BaSbO$_{3}$ in C2/m by PBEsol (remark: doubtful) -> orientationally averaged effective hole mass (harmonic average) 0.617 m₀
La2Ge in Pnma by r2SCAN -> n(La 5d) per atom summed over filled states 2.1, DOS-weighted average of E − E$_{F}$ over occupied La 5d states -1.28 eV, n(La 4f) per atom summed over filled states 0.1, DOS-weighted average of E − E$_{F}$ over occupied La 4f states -1.01 eV, n(Ge 4s) per atom summed over filled states 1.3, DOS-weighted average of E − E$_{F}$ over occupied Ge 4s states -7.69 eV
ZnTiN$_{2}$ (zinc titanium nitride) in P3m1 by r2SCAN -> minimum zinc–nitrogen bond distance d$_{min}$ 1.93 angstrom, minimum titanium–nitrogen bond distance d$_{min}$ 2.00 angstrom
Ruddlesden-Popper Sr$_{2}$CoO$_{4}$, double counting: following, bands: pbesol, kelvin: 600 by PBEsol+DMFT at 600 K with no U on the anions, paramagnetic -> paramagnetic DMFT band gap 0.0 eV, m*/m$_{DFT}$ from DMFT 2.26, γ per formula unit (DMFT) 78.3 mJ/(mol K²), largest screened local moment along one axis from paramagnetic DMFT 1.20 Bohr magnetons, max. local √⟨m_z²⟩ (DMFT) 1.796 Bohr magnetons
Mn$_{2}$Co$_{21}$B$_{6}$ in Fm$\bar{3}$m by r2SCAN -> largest local moment 3.46 Bohr magnetons, magnetization 1.50 T, Fermi-level spin polarization magnitude 49 %, lowest energy among non-FM spin configurations, referenced to FM 22 meV per magnetic atom
AlN (aluminium nitride), Mn interstitial (Mn$_{i}$) by DD-RSH-CAM -> lattice reorganization energy λ (h⁺ capture, initial q = +1) 0.71 eV, mean energy of the phonons coupled to hole capture by a centre of charge +1 95 meV, lower bound on the HR factor for hole capture at charge +1 7.5
Hf$_{3}$FeCo$_{2}$ in P$\bar{3}$m1, neutral Co vacancy (VCo) (site 3 of 3), 36-atom cell by r2SCAN -> mean outward relaxation of the nearest neighbours around the defect -0.043 angstrom, maximum host-atom displacement Δr$_{max}$ 0.058 angstrom
LaScPt$_{2}$Zn in I$\bar{4}$m2 by PET-OMAD-S (machine-learned potential) -> E$_{f}$ -0.97 eV per atom